GGA-PBEsol run on CdBeMg2S4 [R3m, #160] finished: elastic Debye temperature = 311.5 K
GGA-PBEsol run on VNb3 [Cmcm, #63] finished: elastic Debye temperature = 228.0 K [experimental value: Nb0.75V0.25 (alloy, Im-3m): Debye temperature = 278 K (calorimetric)]
GGA-PBEsol run on Fe2Cu4SiGeS8 [Pm, #6] finished: elastic Debye temperature = 352.5 K
r²SCAN run on La8Sb2Te4SeS [C2/m, #12] finished: elastic Debye temperature = 232.7 K
GGA-PBEsol run on FeWV4 [Cmmm, #65] finished: elastic Debye temperature = 476.6 K
PBEsol+D3(BJ) run on RbClF [I4/mmm] finished: elastic Debye temperature = 227.5 K
GGA-PBEsol run on Cr8NbTaHf2 [P-4m2, #115], (1,1) superlattice finished: elastic Debye temperature = 398.4 K
GGA-PBEsol run on VCuAl [I4mm] finished: elastic Debye temperature = 496.1 K
LDA run on RuV2 [I4/mmm, #139] finished: elastic Debye temperature = 522.1 K
MACE-MPA-0 (machine-learned potential) run on Rb4HI3 [Cmmm] finished: elastic Debye temperature = 117.7 K